According to r2SCAN, HP-LaPdSn has a shear modulus of 41 GPa and a Young's modulus of 106 GPa. At the r2SCAN+U level, TiVCl2F4 (space group P1) shows a shear modulus of 26 GPa and a Young's modulus of 64 GPa. At the PBE level, Mo2PtB2 (space group Immm) shows a shear modulus of 102 GPa and a Young's modulus of 274 GPa. At the r2SCAN level, hexagonal GdCl3 shows a shear modulus of 20 GPa and a Young's modulus of 51 GPa. According to PBE, Re2B2P (space group P63/mmc) has a shear modulus of 178 GPa and a Young's modulus of 445 GPa. According to PBE, ZrV2N2 (space group R-3m) has a shear modulus of 103 GPa and a Young's modulus of 268 GPa. According to r2SCAN, NaTlO2 (space group R-3m) has a shear modulus of 44 GPa and a Young's modulus of 113 GPa. According to r2SCAN, Ba3Ce4O9 (space group R3) has a shear modulus of 36 GPa and a Young's modulus of 94 GPa.